DFT results

YGe2 (space group #65) was studied in DFT-r2SCAN, where its one-dimensional rms displacement of Y atoms at 298 K equals 0.093 Å and its one-dimensional rms displacement of Ge atoms at 298 K equals 0.108 Å.
MnFeSiO4 (space group Pnma) was studied in r2SCAN+U, where its one-dimensional rms displacement of Mn atoms at 298 K equals 0.091 Å, its one-dimensional rms displacement of Fe atoms at 298 K equals 0.077 Å, its one-dimensional rms displacement of Si atoms at 298 K equals 0.066 Å and its one-dimensional rms displacement of O atoms at 298 K equals 0.083 Å.
BaZn(SeO3)2 (space group P21/c) was studied in DFT-r2SCAN, where its one-dimensional rms displacement of Ba atoms at 298 K equals 0.113 Å, its one-dimensional rms displacement of Zn atoms at 298 K equals 0.121 Å, its one-dimensional rms displacement of Se atoms at 298 K equals 0.110 Å and its one-dimensional rms displacement of O atoms at 298 K equals 0.141 Å.
Within r2SCAN+rVV10, BaYAgSe2S (space group #63) is found to have a one-dimensional rms displacement of Ag atoms at 298 K of 0.116 Å, a one-dimensional rms displacement of Ba atoms at 298 K of 0.103 Å, a one-dimensional rms displacement of Y atoms at 298 K of 0.088 Å, a one-dimensional rms displacement of Se atoms at 298 K of 0.094 Å and a one-dimensional rms displacement of S atoms at 298 K of 0.093 Å.